Simulation summary

Ge6W8Mo3As6Te5Se2S15 (P3), temperature: 300; r²SCAN+rVV10; κL (avg., isotopically pure, 300 K, r2SCAN-BTE): 39.00 W m⁻¹ K⁻¹; four-phonon contribution to the total scattering rate of heat-carrying phonons at 300 K (BTE, r2SCAN): 7.3 %; thermal-conductivity-weighted median phonon mean free path at 300 K from r2SCAN BTE calculations: 215.4 nm